First-principles data

## ScNbCo4 (space group F-43m)
SCAN results
remark: doubtful: it includes the strain energy of another functional's geometry
formation enthalpy: -0.11 eV atom⁻¹